Calculated properties

Ba2Sn (Pnma)
functional: r²SCAN
vibrational entropy at 50 K: 40.5 J/(mol K)
vibrational entropy at 100 K: 83.1 J/(mol K)
vibrational entropy at 200 K: 132.3 J/(mol K)
vibrational entropy at 298 K: 161.7 J/(mol K)
vibrational entropy at 600 K: 213.6 J/(mol K)
vibrational entropy at 1000 K: 252.0 J/(mol K)
experiment: standard entropy = 126.8 J/(mol K) (298 K)

Hf2C (R-3m)
functional: r²SCAN
lowest zone-centre optic mode frequency (negative when imaginary): 138.7 1/cm
orientation-averaged linear thermal expansion coefficient α_L(300 K): 4.805 ppm/K
average Grüneisen parameter at 300 K: 0.943
heat capacity C_p at 300 K: 63.39 J/(mol K)
S at 298.15 K: 82.35 J/(mol K)

Nb3CoN (Cmcm)
functional: r²SCAN
E_hull: 52 meV atom⁻¹
E_coh: 6.39 eV/atom
D(E_F): 0.72 per eV per atom
band value of the electronic specific heat coefficient: 8.50 mJ/(mol K²)
density ρ: 8.39 g/cm^3

YRhCu2 (I4/mmm)
functional: r²SCAN
E_hull: 112 meV atom⁻¹
E_coh: 4.68 eV/atom
D(E_F): 0.25 per eV per atom
band value of the electronic specific heat coefficient: 2.32 mJ/(mol K²)
density ρ: 8.49 g/cm^3

Ga2TeS4 (I4/m)
functional: r2SCAN+rVV10
heat capacity at constant volume (50 K): 44.8 J/(mol K)
heat capacity at constant volume (100 K): 92.4 J/(mol K)
heat capacity at constant volume (200 K): 140.7 J/(mol K)
heat capacity at constant volume (298 K): 157.5 J/(mol K)
heat capacity at constant volume (600 K): 170.1 J/(mol K)
heat capacity at constant volume (1000 K): 172.9 J/(mol K)

SnPO3Cl3 (P-1)
functional: r2SCAN+rVV10, harmonic
remark: relaxed again to a c axis 7% shorter than its try's
ω_upper/ω_lower of the lowest phonon gap (r2SCAN, 1 if none): 1.04
ZPVE (r²SCAN): 67.3 meV atom⁻¹
r²SCAN-calculated S_vib at 298 K: 196.8 J/(mol K)

ZrPd5 (Cmmm)
functional: r²SCAN
E_hull: 0.0 meV atom⁻¹
E_coh: 4.98 eV/atom
D(E_F): 0.30 per eV per atom
band value of the electronic specific heat coefficient: 4.20 mJ/(mol K²)
density ρ: 10.99 g/cm^3

Al3W2Mo (P2/m)
functional: PBEsol+DMFT
γ_el: 8.106 mJ/(mol K²)

MgSn5 (C2/m)
functional: r²SCAN
E_hull: 218 meV atom⁻¹
E_coh: 2.85 eV/atom
D(E_F): 0.51 per eV per atom
band value of the electronic specific heat coefficient: 7.20 mJ/(mol K²)
density ρ: 6.57 g/cm^3
formation energy E_f calculated with spin–orbit coupling (SOC): 0.158 eV/atom

Pd (Im-3m)
functional: PBEsol+DMFT
γ_el: 3.399 mJ/(mol K²)
experiment: Pd (Fm-3m): Sommerfeld coefficient = 9.42 mJ/(mol K²) (low-temperature calorimetry)

BaAu3GaS4 (P212121)
functional: PET-MAD, harmonic, on a structure that the potential relaxed and DFT didn't
MLIP ratio of the top to the bottom of the first phonon gap (1 if gapless): 1.14
MLIP zero-point energy E_ZPE: 31.9 meV atom⁻¹
S_vib (298 K, MLIP): 351.0 J/(mol K)

FeCu2Ga4 (I4/mmm)
functional: PBEsol+DMFT
γ_el: 12.159 mJ/(mol K²)

ScRh5Zn4 (P4/mmm)
functional: r²SCAN
E_hull: 33 meV atom⁻¹
E_coh: 4.29 eV/atom
D(E_F): 0.41 per eV per atom
band value of the electronic specific heat coefficient: 9.5 mJ/(mol K²)
density ρ: 9.81 g/cm^3

Pt2SnO6 (C2/m)
functional: r2SCAN+rVV10
vibrational entropy at 50 K: 13.5 J/(mol K)
vibrational entropy at 100 K: 38.7 J/(mol K)
vibrational entropy at 200 K: 95.4 J/(mol K)
vibrational entropy at 298 K: 150.3 J/(mol K)
vibrational entropy at 600 K: 279.9 J/(mol K)
vibrational entropy at 1000 K: 387.9 J/(mol K)

P (Pmna)
functional: r2SCAN+rVV10
E_hull: 29 meV atom⁻¹
E_coh: 3.52 eV/atom
D(E_F): 0.009 per eV per atom
band value of the electronic specific heat coefficient: 0.02 mJ/(mol K²)
density ρ: 2.46 g/cm^3
experiment: P (molecular P4): density = 1.82 g/cm³; P (white, I-43m): cohesive energy = 316.3 kJ/mol (atomisation enthalpy at 298 K)

amorphous Sb33S36Te31
functional: r2SCAN+rVV10
remark: a learned potential made the glass
S_vib at T = 300 K: 5.18 k_B per atom
E_ZPE: 25.3 meV atom⁻¹

NbCo2 (10-10) surface (P63/mmc), 4.1 Å thick layer
functional: PBEsol+DMFT
γ_el: 16.425 mJ/(mol K²)

olivine-type Ca2SiSe4
functional: r2SCAN+rVV10
heat capacity at constant volume (50 K): 56.7 J/(mol K)
heat capacity at constant volume (100 K): 108.5 J/(mol K)
heat capacity at constant volume (200 K): 148.4 J/(mol K)
heat capacity at constant volume (298 K): 161.0 J/(mol K)
heat capacity at constant volume (600 K): 170.8 J/(mol K)
heat capacity at constant volume (1000 K): 173.6 J/(mol K)

TiB (Pnma)
functional: PBEsol+DMFT at 600 K with a fixed double counting
magnetic-ion character at the poorer band edge in DMFT, set to 0 if gapless or if a wide band determines the gap: 0.00 %
electronic heat capacity coefficient by DMFT: 2.74 mJ/(mol K²)
experiment: Sommerfeld coefficient = 2.96 mJ/(mol K²)

CaHf2TiN4 (Imma)
functional: r²SCAN
E_hull: 102 meV atom⁻¹
E_coh: 6.61 eV/atom
D(E_F): 0.29 per eV per atom
band value of the electronic specific heat coefficient: 5.44 mJ/(mol K²)
density ρ: 8.90 g/cm^3
formation energy E_f calculated with spin–orbit coupling (SOC): -1.777 eV/atom

Ti3In (Pm-3n)
functional: PBEsol
lowest zone-centre optic mode frequency (negative when imaginary): 101.0 1/cm
orientation-averaged linear thermal expansion coefficient α_L(300 K): 10.15 ppm/K
average Grüneisen parameter at 300 K: 1.547
heat capacity C_p at 300 K: 98.56 J/(mol K)
S at 298.15 K: 127.68 J/(mol K)

FeSi (Pm-3m)
functional: r²SCAN
orientation-averaged linear thermal expansion coefficient α_L(300 K): 8.654 ppm/K
average Grüneisen parameter at 300 K: 2.053
heat capacity C_p at 300 K: 42.18 J/(mol K)
S at 298.15 K: 36.64 J/(mol K)
experiment: FeSi (P213): linear thermal expansion coefficient = 12.7 10⁻⁶/K (293 to 1343 K), heat capacity = 49.2 J/(mol K) (298 K), standard entropy = 11 cal/(mol K) (298 K)

Hf4SiN3 (P63/mmc)
functional: r2SCAN, harmonic
ω_upper/ω_lower of the lowest phonon gap (r2SCAN, 1 if none): 1.56
ZPVE (r²SCAN): 52.8 meV atom⁻¹
r²SCAN-calculated S_vib at 298 K: 200.8 J/(mol K)

ordered Al2CS0.5Se0.5 (I-4)
functional: r²SCAN
lowest zone-centre optic mode frequency (negative when imaginary): 174.4 1/cm
orientation-averaged linear thermal expansion coefficient α_L(300 K): 4.814 ppm/K
average Grüneisen parameter at 300 K: 0.858
heat capacity C_p at 300 K: 74.60 J/(mol K)
S at 298.15 K: 68.72 J/(mol K)